Computed values

When W (space group Im-3m) is calculated with GGA-PBEsol, the linear CTE α_avg (300 K) is 4.390 10⁻⁶/K, the Grüneisen parameter at room temperature is 1.694, the heat capacity at room temperature under constant pressure is 24.21 J/(mol K) and the entropy (298.15 K) is 32.98 J/(mol K). As measured, W (Im-3m) has a linear thermal expansion coefficient of 4.5 10⁻⁶/K (α, bcc), a Grüneisen parameter of 1.62 (derived from expansion, compressibility and heat capacity), a heat capacity of 24.6 J/(mol K) (at STP) and a standard entropy of 32.64 J/(mol K) (bcc, 298.15 K). When L10 CuPd (space group P4/mmm) is calculated with GGA-PBEsol, the linear CTE α_avg (300 K) is 12.17 10⁻⁶/K, the Grüneisen parameter at room temperature is 2.188, the heat capacity at room temperature under constant pressure is 49.34 J/(mol K) and the entropy (298.15 K) is 69.58 J/(mol K).